According to r²SCAN+rVV10, CaHfP in P4/nmm, #129 has a ΔHf of -0.97 eV atom⁻¹.

According to r²SCAN+U, Fe3(BO3)2 in Pnnm, #58 has a ΔHf of -2.04 eV atom⁻¹.

At the rSCAN level, Ag2PbSnO4 in P-6m2 (remark: doubtful: it includes the strain energy of another functional's geometry) shows a ΔHf of -0.74 eV atom⁻¹.

According to r2SCAN, SrRh2Ir3 in P6/mmm, #191 has a ΔHf of -0.09 eV atom⁻¹.

At the r2SCAN level, Mg2PdSb in Fm-3m, #225 shows a ΔHf of -0.36 eV atom⁻¹.

At the r2SCAN level, Ta4ZnGe in P4/mcc shows a ΔHf of -0.21 eV atom⁻¹.

At the r2SCAN level, NbCo6Ga5 in Cmmm, #65 shows a ΔHf of -0.21 eV atom⁻¹.

According to r2SCAN, YMnSi2 in P21/m, #11 has a ΔHf of -0.64 eV atom⁻¹.

At the PET-OMat-S (machine-learned potential) level, MoPt3 in P63/mmc shows a ΔHf of -0.24 eV atom⁻¹.

At the r²SCAN+rVV10 level, C3H4KN3O4 in C2/m, #12 shows a ΔHf of -0.94 eV atom⁻¹.

At the r²SCAN+rVV10 level, Cu3In2Sb4 in P3, #143 shows a ΔHf of -0.03 eV atom⁻¹.

At the r2SCAN level, Sr3Cu4Al2 in C2/m, #12 shows a ΔHf of -0.20 eV atom⁻¹.

At the r2SCAN level, MgAu2F8 in C2/m (remark: doubtful: it includes the strain energy of another functional's geometry) shows a ΔHf of -1.90 eV atom⁻¹.

At the r2SCAN level, cubic Cu3B7O13Br shows a ΔHf of -2.08 eV atom⁻¹.

At the r²SCAN+rVV10 level, NaNpBr4 in Imma, #74 shows a ΔHf of -1.82 eV atom⁻¹.

At the r2SCAN level, SrEuN4 in C2 shows a ΔHf of -0.72 eV atom⁻¹.

At the r²SCAN+U level, Sr2CoPdO5 in Cmc21, #36 shows a ΔHf of -1.90 eV atom⁻¹.

At the MS2 level, Li5PO in P4/mmm shows a ΔHf of -1.06 eV atom⁻¹.

According to PBEsol, VTa3Nb2C6 in P3m1, #156 has a ΔHf of -0.62 eV atom⁻¹.

At the r2SCAN level, a random alloy of CuAlS1.25Se0.75 in I-42d shows a ΔHf of -0.88 eV atom⁻¹.

According to SevenNet-0 (machine-learned potential), Sn2Ge3C in Cm, #8 (remark: doubtful: it relaxed to a cell whose proportions differ from the given one's by over 8%) has a ΔHf of 0.41 eV atom⁻¹.

At the r²SCAN+U level, CaMn2(PO4)2 in C2/c, #15 shows a ΔHf of -2.69 eV atom⁻¹.

According to PBEsol, Fe4Cd3Ge in P4/mmm, #123 has a ΔHf of 0.26 eV atom⁻¹.

According to r²SCAN+rVV10, ScInTe2 in R-3m, #166 has a ΔHf of -1.00 eV atom⁻¹.

At the r2SCAN level, Sc5As4Te in Immm shows a ΔHf of -1.55 eV atom⁻¹.

At the r²SCAN+rVV10 level, YW2B6 in P6/mmm, #191 shows a ΔHf of -0.30 eV atom⁻¹.

According to r2SCAN, NaCuOsO5 in C2/c, #15 has a ΔHf of -1.13 eV atom⁻¹.

According to HSE06+D3, Ga2As2HBr in P3m1, #156 has a ΔHf of -0.40 eV atom⁻¹.

At the r2SCAN level, Nb4Ni5Sn5 in I-4, #82 shows a ΔHf of -0.30 eV atom⁻¹.

According to HSE06, LaY(BO3)2 in Pmn21, #31 has a ΔHf of -3.19 eV atom⁻¹.

At the optPBE-vdW level, BaTeBr in Immm, #71 shows a ΔHf of -1.92 eV atom⁻¹.

According to r2SCAN, SrAg2ZnGa in Imm2, #44 has a ΔHf of -0.25 eV atom⁻¹.